Calculations on rhombohedral RbBa3Bi4O12 (R32, rhombohedral) with r²SCAN yield an energy width ΔE of the transparent range above the lowest plasmon resonance of 0.55 eV, an energy width of the hyperbolic regime of 0.00 eV, a C* value in CIELAB colour space of 19, a CIE 1976 lightness (L*) of 32, a CIELAB a* of -10 and a colour coordinate b* of -17. Calculations on Li3As (P63/mmc) (+3% uniaxial strain along [0001], other dimensions held) with B3LYP yield a calculated energy gap of 1.87 eV.